First-principles data

compound; symmetry; theory; remark; result
KAg2SbS4; I-42m, #121; DFT (r2SCAN); -; "cell volume V 406.4 Å³; number of formula units Z 2; volume per atom 25.40 Å³"
Rh3Ru; Pm-3m; PET-OMat-S (machine-learned potential); -; "volume of the conventional unit cell 55.83 Å³; number of atoms in the cell 4; volume per atom 13.96 Å³"
MnOsAl3; I4mm, #107; DFT (r2SCAN); -; cell volume V (10 atoms) 138.8 Å³
UNI; P4/nmm, #129; BEEF-vdW; -; unit cell volume (6 atoms) 155.0 Å³
TiV3; P4/mmm; DFT-PBEsol; -; "unit cell volume (Z = 1) 54.91 Å³; volume per atom 13.73 Å³"
brannerite-type MgV2O6; C2/m, #12; r2SCAN+rVV10; -; conventional cell volume (18 atoms) 196.0 Å³
Ag6NpCl12; R-3, #148; r2SCAN+U; -; "cell volume (hexagonal axes) 1436 Å³; number of atoms in the cell 57; volume per atom 25.20 Å³"
GeSO3; P21/m, #11; DFT-PBEsol; doubtful; "cell volume 147.2 Å³; number of atoms in the cell 10; volume per atom 14.72 Å³"
MgZnSbI; P-3m1, #164; DFT (r2SCAN); -; "cell volume 228.4 Å³; number of atoms in the cell 8; volume per atom 28.55 Å³"
CaMg; Pm-3m, #221; DFT (r2SCAN); doubtful; "cell volume (Z = 1) 62.65 Å³; volume per atom 31.33 Å³"
Y2Mn2AlSb; Amm2; DFT-PBEsol; -; volume of the conventional unit cell (Z = 2) 244.1 Å³
LuYBr6; R-3; r2SCAN+rVV10; -; cell volume (hexagonal axes, 24 atoms) 752.4 Å³